Computed values

ordered Cd0.5Zn0.5SiAs2 (I-4) by r2SCAN with spin–orbit coupling -> σ_a/τ (undoped, 900 K) 0.0025 ×10¹⁸ per Ω m s, c-axis electrical conductivity per relaxation time σ/τ of the undoped material at 900 K 0.0023 ×10¹⁸ per Ω m s
RbPbIO6 (P6322) by r2SCAN meta-GGA (remark: signs depend on the cell's orientation) -> Pockels tensor component r41 0.74 pm/V
Cs2Bi2ZnS5 (Pnma) by r2SCAN shifted to the HSE06 gap with spin–orbit coupling -> theoretical onset energy in excess of the band gap E_g 0.08 eV, threshold energy for direct absorption of 10 per micrometer 2.52 eV, α_direct at λ = 589 nm 5.2 per μm, ideal solar conversion efficiency of a 0.5 micron thick PV cell without phonon-assisted absorption 24.2 %
CrWN2 (R3m), spins 120° spiral by DFT (PBEsol) -> magnetization M 0.00 μB/atom
PtIn6Ga2O8 (Fm-3m), (110) surface, ending in half a plane of In over 2 O, from the bulk band edges by r2SCAN meta-GGA -> surface electron affinity (EA) 3.73 eV
Ag2CuGeSe4 (I-4) by r2SCAN meta-GGA -> Fermi-level density of states 0.79 per eV per atom
Y2CN2O2 (P-3m1), +3% biaxial strain in the (0001) plane by r2SCAN meta-GGA -> strain energy per atom 15.45 meV per atom, avg. in-plane stress (+ = tension) 5.871 GPa
CaMg5Au2 (Immm) by r2SCAN meta-GGA (remark: metallic, and in good metals electrons carry most of the heat) -> Pugh's ductility index (B/G) 2.40, speed of sound (longitudinal) 3.90 km/s, speed of sound (transverse waves) 2.02 km/s, mean acoustic wave velocity 2.26 km/s, T_Debye 238 K, κ_min 0.55 W m⁻¹ K⁻¹
IrSiTe (P21/c), (100) slab by r2SCAN+rVV10 -> surface formation energy 1.04 J m⁻²
Ag (Fm-3m) by r2SCAN meta-GGA -> lattice constant a 4.106 Å [experiment: a = 4.086 Å (fcc, 298 K)]
BiP3O9 (P21/c) by r2SCAN meta-GGA -> α_h 6.30, average LO phonon energy 52 meV
C12H14N4O4 (P-1) by r2SCAN+rVV10 -> electron effective mass 4.50 m_0